Calculated properties

formula & symmetry & method & remark & magnetic moment [μB per formula unit] \\
\hline
TiP & No. 194 & PBE & - & 0.00 \\
Cu$_{2}$WMoO$_{8}$ & No. 1 & r2SCAN & - & 0.00 \\
Sr$_{2}$MnTeO$_{6}$ & No. 14 & HSE06 & - & 0.00 \\
FeGeAs$_{2}$ & No. 122 & PBE & - & 0.00 \\
SrCaFeN$_{2}$ & No. 12 & AK13 & - & 0.00 \\
alpha-Sr$_{2}$VO$_{4}$ & - & PBEsol & other calculations of this phase find no net moment & 0.79 \\
CsHgAlF6 & Imma & r2SCAN & - & 0.00 \\
WCrO$_{3}$F$_{2}$ & No. 11 & r2SCAN & another spin order may be lower & 4.00 \\
NaBeP & P63/mmc & PBE & - & 0.00 \\
Mo5O14Cl2 & Pc & r2SCAN+rVV10 & - & 0.00 \\
Y$_{5}$Pt$_{3}$ & No. 140 & r2SCAN & - & 0.00 \\
LiVS$_{2}$ & No. 12 & LDA & - & 0.00 \\
trirutile Li$_{2}$TiF$_{6}$ & - & HSE06 & - & 0.00 \\
BaAg$_{2}$MnV$_{2}$O$_{8}$ & No. 147 & r2SCAN+U & the magnetic order is undecided & 5.00 \\
cubic NiO & - & r2SCAN+U & - & 0.00 \\
CoPdSb$_{4}$ & No. 10 & r2SCAN & - & 0.00 \\